- Cu2In2Te3S (C2, #5): PET-OMat-S (machine-learned potential) formation energy -0.32 eV/atom
- InGaS3 (P6_1, #169): HSE06 hybrid DFT formation energy -0.76 eV/atom
- Ag2Ti2O5 (C2/m, #12), non-spin-polarized: r2SCAN meta-GGA formation energy -2.29 eV/atom
- LaGd3S6 (P2_1/m, #11): r2SCAN meta-GGA formation energy -2.41 eV/atom
- Li4Co3CrO8 (R-3m, #166): r²SCAN+U formation energy -1.87 eV/atom
- SrSn4Se5 (Immm, #71): r²SCAN+rVV10 formation energy -0.81 eV/atom
- FeV3O8 (C2, #5): r²SCAN+U formation energy -2.18 eV/atom
- Cd2CuC10N4O8H14Cl4 (P-1): DFT (PBEsol) formation energy -0.63 eV/atom
- Y3InS6 (Pnnm): r2SCAN meta-GGA formation energy -1.99 eV/atom
- RbTmW2O8 (P-3m1, #164): HSE06 hybrid DFT formation energy -2.59 eV/atom
- MgAuZn (P63/mmc): r2SCAN meta-GGA formation energy -0.42 eV/atom
- CuZn2AlTe4 (I-42m, #121): r²SCANh formation energy -0.56 eV/atom
- Sb6STe8 (Cm, #8), atomically thin sheet, 1 monolayer: r²SCAN+rVV10 (remark: doubtful: it includes the strain energy of another functional's geometry) formation energy -0.08 eV/atom
- Ca3AsF3 (P21/m): HSE06 hybrid DFT formation energy -2.94 eV/atom
- La3Rh7P4 (C2/m, #12): r2SCAN meta-GGA formation energy -1.06 eV/atom
- NaGeH (P2_1/m, #11): r2SCAN meta-GGA formation energy -0.17 eV/atom
- Nb7Tl2C6 (P-3m1, #164): r2SCAN meta-GGA formation energy -0.51 eV/atom
- Ba3MoO6 (R-3, #148): r2SCAN meta-GGA formation energy -2.75 eV/atom
- YRh3O6 (Cmmm, #65): r2SCAN meta-GGA formation energy -1.63 eV/atom
- Pd5AgSe (P4/mmm, #123): GAM formation energy -0.08 eV/atom
- L21 Pd2HfAl: r²SCAN+D3 formation energy -0.84 eV/atom
- BaCu2V2O8 (I-42d): r2SCAN meta-GGA formation energy -2.21 eV/atom
- TiCrGe (I4/mmm, #139): r2SCAN meta-GGA formation energy -0.44 eV/atom
- TlSbTe2 (R-3m, #166): r²SCAN+rVV10 formation energy -0.24 eV/atom